Calculated properties

According to r²SCAN with HSE06 band edges, a Mg antisite on the Cu site (MgCu) in orthorhombic CuMgP [Pnma] (under the most favorable growth conditions for the defect) (remark: further charges may be stable) has a formation energy with Fermi level in mid gap of 1.13 eV. According to GGA-PBEsol, hexagonal PuNaCO5 [P63/mmc] has a mean electron mass of 4.72 m_e. At the r²SCAN level, theta-aluminium fluoride shows a mean phonon frequency (Al) of 465 cm-1 and a mean phonon frequency (F) of 355 cm-1. According to r²SCAN, Ca2La3Sb3O14 [R-3m] has a mean on site force constant (Ca) of 146 N/m, a mean on site force constant (La) of 198 N/m, a mean on site force constant (Sb) of 549 N/m and a mean on site force constant (O) of 193 N/m.